DFT results

Task: estimate the r²SCAN result for ZrIrPdGa in No. 119.
Answer: hull distance 64 meV/atom, cohesive energy 5.73 eV/atom, DOS at the Fermi level 0.18 per eV per atom, bare Sommerfeld coefficient 1.72 mJ/(mol K²), calculated density 11.93 g cm⁻³ and energy of formation including the spin-orbit interaction -0.786 eV/atom

Q: What does r²SCAN give for Pt-substituted NiAl₃ (4 of 8 Ni sites)?
A: The relative volume change upon formation from the pure elements is 1.15 %, the formation energy relative to the pure elements is -0.549 eV/atom and the energy relative to competing phases is 0.024 eV/atom.

Task: estimate the r²SCAN result for Ta₅W₄Fe in No. 123.
Answer: hull distance 23 meV/atom, cohesive energy 7.71 eV/atom, DOS at the Fermi level 0.58 per eV per atom, bare Sommerfeld coefficient 13.6 mJ/(mol K²), calculated density 17.22 g cm⁻³ and energy of formation including the spin-orbit interaction -0.082 eV/atom

Task: estimate the r²SCAN result for Ba₆IrCu in No. 148.
Answer: hull distance 50 meV/atom, cohesive energy 3.01 eV/atom, DOS at the Fermi level 0.82 per eV per atom, bare Sommerfeld coefficient 15.44 mJ/(mol K²), calculated density 4.45 g cm⁻³ and energy of formation including the spin-orbit interaction -0.095 eV/atom

Task: estimate the r²SCAN result for CaMgSn in No. 129.
Answer: constant-volume heat capacity at 50 K 24.9 J/(mol K), constant-volume heat capacity at 100 K 51.0 J/(mol K), constant-volume heat capacity at 200 K 67.2 J/(mol K), constant-volume heat capacity at 298 K 71.1 J/(mol K), constant-volume heat capacity at 600 K 73.8 J/(mol K) and constant-volume heat capacity at 1000 K 74.4 J/(mol K)

Q: What does r2SCAN+rVV10 give for a-Ag₂₁As₃₄Se₂₃S₂₂ (at.%) (remark: a learned potential made the glass)?
A: The vibrational entropy at 300 K is 4.88 k_B per atom and the ZPE is 27.6 meV/atom.

Task: estimate the PBEsol+DMFT result for a (010) thin film of MnB₄ (thickness: approx. 11 Å).
Answer: electronic specific heat coefficient 9.220 mJ/(mol K²)

Task: estimate the PET-OMAD-S (machine-learned potential) result for MgSnPBi in I212121.
Answer: minimum optical phonon frequency ω_min at the Γ point (imaginary modes negative) 40.68 1/cm, orientation-averaged linear thermal expansion coefficient α_L(300 K) 12.40 ppm/°C, Grüneisen γ(300 K) 1.152, isobaric heat capacity at 300 K 94.40 J/(mol K) and entropy (298.15 K) 154.36 J/(mol K)

Task: estimate the GGA-PBEsol result for Nb₃Ir in No. 223.
Answer: orientation-averaged linear thermal expansion coefficient α_L(300 K) 5.413 ppm/°C, Grüneisen γ(300 K) 1.621, isobaric heat capacity at 300 K 97.16 J/(mol K) and entropy (298.15 K) 133.52 J/(mol K)

Task: estimate the PBEsol+DMFT result for RbMoSeO₆ in No. 149.
Answer: electronic specific heat coefficient 5.040 mJ/(mol K²)

Q: What does r²SCAN give for AgCuSnF6 in P-31c?
A: The hull distance is 120 meV/atom, the cohesive energy is 3.69 eV/atom, the DOS at the Fermi level is 0.29 per eV per atom, the bare Sommerfeld coefficient is 6.30 mJ/(mol K²), the calculated density is 4.99 g cm⁻³ and the energy of formation including the spin-orbit interaction is -1.988 eV/atom.

Task: estimate the PBEsol+DMFT result for Y₂FeAu in No. 123 ((001)-plane biaxial strain: -1.5%).
Answer: electronic specific heat coefficient 12.152 mJ/(mol K²)

Q: What does PBEsol+DMFT give for LaNi2BiSb in P4/nmm?
A: The electronic specific heat coefficient is 6.565 mJ/(mol K²).

Q: What does r²SCAN give for L12 Pd₃Pt?
A: The hull distance is 4 meV/atom, the cohesive energy is 4.52 eV/atom, the DOS at the Fermi level is 1.35 per eV per atom, the bare Sommerfeld coefficient is 12.72 mJ/(mol K²), the calculated density is 14.22 g cm⁻³ and the energy of formation including the spin-orbit interaction is -0.028 eV/atom.

Task: estimate the PBEsol+DMFT result for MnCoAl in No. 129.
Answer: electronic specific heat coefficient 32.34 mJ/(mol K²)

Q: What does r²SCAN give for SrLaMg₄Pt₂ in No. 38?
A: The hull distance is 11 meV/atom, the cohesive energy is 3.68 eV/atom, the DOS at the Fermi level is 0.58 per eV per atom, the bare Sommerfeld coefficient is 10.88 mJ/(mol K²), the calculated density is 6.19 g cm⁻³ and the energy of formation including the spin-orbit interaction is -0.669 eV/atom.

Q: What does r²SCAN give for Ti₂Fe₃Ir in No. 194?
A: The hull distance is 94 meV/atom, the cohesive energy is 5.43 eV/atom, the DOS at the Fermi level is 0.91 per eV per atom, the bare Sommerfeld coefficient is 12.90 mJ/(mol K²), the calculated density is 9.08 g cm⁻³ and the energy of formation including the spin-orbit interaction is -0.357 eV/atom.

Task: estimate the r²SCAN result for Ag₂Zn₃Al₇ in No. 10.
Answer: hull distance 110 meV/atom, cohesive energy 2.85 eV/atom, DOS at the Fermi level 0.31 per eV per atom, bare Sommerfeld coefficient 8.9 mJ/(mol K²) and calculated density 4.99 g cm⁻³

Q: What does r²SCAN give for Sc₄BiP₂ in No. 63?
A: The hull distance is 9 meV/atom, the cohesive energy is 4.86 eV/atom, the DOS at the Fermi level is 0.60 per eV per atom, the bare Sommerfeld coefficient is 9.80 mJ/(mol K²), the calculated density is 4.90 g cm⁻³ and the energy of formation including the spin-orbit interaction is -1.255 eV/atom.

Task: estimate the r2SCAN+rVV10, harmonic, at constant volume result for ilmenite-type CuVO₃ in No. 148.
Answer: C_V(298 K) from r2SCAN harmonic phonons 95.5 J/(mol K)

Q: What does PBEsol+DMFT give for Ta₅Mn in No. 65 ((001)-plane biaxial strain: -4.5%)?
A: The electronic specific heat coefficient is 16.692 mJ/(mol K²).

Q: What does r²SCAN give for Ga₆AlSn in No. 123?
A: The hull distance is 167 meV/atom, the cohesive energy is 2.82 eV/atom, the DOS at the Fermi level is 0.37 per eV per atom, the bare Sommerfeld coefficient is 7.04 mJ/(mol K²), the calculated density is 6.17 g cm⁻³ and the energy of formation including the spin-orbit interaction is 0.168 eV/atom.

Q: What does r²SCAN give for Ca2Au5Si2 in P4/mmm?
A: The hull distance is 55 meV/atom, the cohesive energy is 3.94 eV/atom, the DOS at the Fermi level is 0.29 per eV per atom, the bare Sommerfeld coefficient is 6.30 mJ/(mol K²), the calculated density is 10.69 g cm⁻³ and the energy of formation including the spin-orbit interaction is -0.548 eV/atom.

Q: What does r2SCAN+rVV10 give for BiSb2Te4 in R-3m?
A: The hull distance is 78 meV/atom, the cohesive energy is 2.69 eV/atom, the DOS at the Fermi level is 0.49 per eV per atom, the bare Sommerfeld coefficient is 8.12 mJ/(mol K²), the calculated density is 6.96 g cm⁻³ and the energy of formation including the spin-orbit interaction is -0.096 eV/atom.